Task: estimate the r²SCAN+rVV10 result for CrCu$_{2}$Se$_{4}$ [P$\bar{4}$2m, #111].
Answer: energy of formation -0.29 eV per atom

Q: What does PBEsol give for NbMn2Ga [Fm-3m] (spins alternating (001) planes)?
A: The density is 8.828 g/cm³ and the mean distance to the nearest neighbour is 2.553 Å.

Q: What does LDA give for ordered CaTe$_{0.8}$Se$_{0.2}$ [C2/m, #12] (remark: doubtful)?
A: The mean electron mass is 0.34 electron masses.

Task: estimate the r2SCAN result for WSc$_{2}$MgTe$_{6}$ [P$\bar{1}$, #2].
Answer: volume 28.6 Å³ per atom

Q: What does HSE06 give for NiSrO$_{2}$ [Cmcm, #63] (same cell size and shape as SrZnO$_{2}$) (remark: doubtful)?
A: The computed band gap is 1.37 eV.

Task: estimate the PBEsol result for SnAu$_{2}$Sb [P4/mmm, #123] (remark: without LO-TO splitting).
Answer: top optical phonon 134 cm⁻¹

Task: estimate the rVV10 result for TiAs$_{2}$O$_{6}$F$_{2}$ [P$\bar{3}$, #147].
Answer: lowest optical phonon at the zone centre (negative if imaginary) 90.99 cm⁻¹

Q: What does r2SCAN give for a Si–Nb defect pair (Si$_{\mathrm{Zr}}$–Nb$_{\mathrm{Zr}}$) in monoclinic ZrO$_{2}$ [P2$_{1}$/c, #14]?
A: The binding energy (positive if they attract) (Nb_Zr(+1) + Si_Zr(+1) → Nb_Zr–Si_Zr(+2)) is 0.20 eV, the binding energy (positive if they attract) (Nb_Zr(+1) + Si_Zr(0) → Nb_Zr–Si_Zr(+1)) is 0.36 eV, the binding energy (positive if they attract) (Nb_Zr(0) + Si_Zr(0) → Nb_Zr–Si_Zr(0)) is 0.11 eV and the binding energy (positive if they attract) (Nb_Zr(-1) + Si_Zr(0) → Nb_Zr–Si_Zr(-1)) is 0.09 eV.

Q: What does r2SCAN give for CdBe4SSe4 [I-4m2] (remark: doubtful)?
A: The hole mass (harmonic mean over directions) is 0.525 m_e.

Q: What does r2SCAN give for Y4Ta2Al3C3 [C2/c]?
A: The field gradient Vzz (Ta) is 11.9 ×10²¹ V/m², the field gradient's asymmetry (Ta) is 0.06, the quadrupole coupling size (Ta) is 914 MHz and the highest NQR line (Ta) is 196 MHz.

Q: What does r²SCAN+rVV10 give for C$_{11}$H$_{13}$ClF$_{3}$N$_{3}$O$_{4}$S$_{3}$ [Cc, #9]?
A: The mean Bader basin volume (F) is 15.7 Å³.

Q: What does HSE06 give for FrK2Sb [Fm-3m]?
A: The computed band gap is 1.41 eV.

Task: estimate the r²SCAN+rVV10 result for C$_{26}$H$_{20}$N$_{6}$ [P$\bar{1}$, #2].
Answer: energy of formation 0.10 eV per atom

Task: estimate the HSE06 result for ordered Mg$_{0.25}$Cd$_{0.75}$Se$_{0.25}$Te$_{0.75}$ [P3m1, #156] (under uniaxial strain of +0.75% in the [11$\bar{2}$0] direction).
Answer: volume 33.4 Å³ per atom

Q: What does DD-RSH-CAM give for interstitial H in ZnAl2O4 spinel [Fd-3m]?
A: The transition level above valence band (+1/-1) is 5.95 eV and the transition level below conduction band (+1/-1) is 1.96 eV.

Task: estimate the r2SCAN result for Cu2SiTe3 [Cmc21] (remark: doubtful).
Answer: mean electronic relative permittivity 12.56 and long-wavelength refractive index (mean over directions) 3.545

Task: estimate the r²SCAN+D4 result for YB [R$\bar{3}$m, #166].
Answer: density 4.85 g/cm³, energy above competing phases 67 meV/atom and states at Fermi level 0.83 per eV per atom

Task: estimate the r²SCAN+U result for PtFeO$_{4}$ [Cmmm, #65].
Answer: free path beyond which half of the heat is carried at 300 K by the Boltzmann equation in r2SCAN+U 88.7 nm and share of the heat-carrying phonons' scattering that is by four-phonon collisions at 300 K by the Boltzmann equation in r2SCAN+U 4.8 %

Q: What does r2SCAN give for BiPd$_{6}$Hf [P4/mmm, #123]?
A: The permittivity at 633 nm (ε1) is 11 and the permittivity at 633 nm (ε2) is 24.

Q: What does r²SCAN with HSE06 band edges give for a substitutional F impurity at the S site (F$_{\mathrm{S}}$) in Ga$_{2}$SiS [I$\bar{4}$2d, #122]?
A: The emission width at 300 K (hole capture at charge 0) is 0.44 eV.

Task: estimate the r2SCAN result for Zn$_{5}$Pd$_{4}$La$_{2}$ [Fmmm, #69].
Answer: interband ε2 (3 eV) 10 and interband ε2 (5 eV) 7.1

Q: What does r²SCAN+U+rVV10 give for Hg3FeO2F6 [R-3m] (remark: metallic, and in good metals electrons carry most of the heat)?
A: The bulk over shear modulus is 3.57, the longitudinal sound speed is 3.70 km/s, the transverse sound speed is 1.67 km/s, the mean sound speed is 1.89 km/s, the Debye temperature is 235 K and the minimum lattice thermal conductivity is 0.69 W/(m K).

Q: What does r2SCAN give for Pt8Zn [I4/mmm]?
A: The density is 19.92 g/cm³, the energy above competing phases is 9 meV/atom, the cohesive energy is 5.39 eV/atom and the states at Fermi level is 0.86 per eV per atom.

Q: What does r2SCAN give for K14ZnGe16 [Pmn21]?
A: The energy above hull is 4 meV/atom, the cohesive energy is 2.70 eV/atom and the density is 2.94 g/cm³.

Q: What does r2SCAN give for recoil-free γ-ray resonance absorption by iridium-193 in IrMgSr [Pnma, #62]?
A: The isomer shift against Ir metal (Ir) is 1.57 mm/s.

Q: What does r2SCAN give for Sc2CoNiC [P4/mmm]?
A: The magnetisation is 0.21 T and the spin polarisation at Fermi level is -12 %.

Task: estimate the r2SCAN result for Sc$_{2}$La$_{2}$CSb$_{2}$ [I4/mmm, #139].
Answer: net spin moment (with spin-orbit coupling) 1.22 μB per formula unit

Task: estimate the r²SCAN+rVV10 result for C$_{14}$H$_{16}$Cl$_{2}$N$_{2}$O$_{6}$ [P$\bar{1}$, #2].
Answer: mean Bader basin volume (C) 7.7 Å³, mean Bader basin volume (H) 5.0 Å³, mean Bader basin volume (O) 16.1 Å³, mean Bader basin volume (N) 13.0 Å³ and mean Bader basin volume (Cl) 29.3 Å³

Q: What does r2SCAN give for SrPd3As [P4/nmm]?
A: The states at the Fermi level per eV per atom of its element (Sr 4d) is 0.14, the states at the Fermi level per eV per atom of its element (Pd 4d) is 0.42, the states at the Fermi level per eV per atom of its element (As 4s) is 0.013 and the states at the Fermi level per eV per atom of its element (As 4p) is 0.69.

Task: estimate the r2SCAN result for FrSiH$_{3}$ [Pnma, #62].
Answer: energy of formation -0.18 eV per atom

Q: What does r²SCAN+U+rVV10 give for TlBaFe2Br8 [P1]?
A: The electron mass (along b) is 9.9 m_e.

Q: What does r²SCAN+rVV10 give for Nb$_{2}$O$_{5}$ [P2$_{1}$/m, #11]?
A: The vibrational free energy (50 K) is 72 meV/atom, the vibrational free energy (100 K) is 71 meV/atom, the vibrational free energy (200 K) is 62 meV/atom, the vibrational free energy (298 K) is 46 meV/atom, the vibrational free energy (600 K) is -37 meV/atom and the vibrational free energy (1000 K) is -202 meV/atom.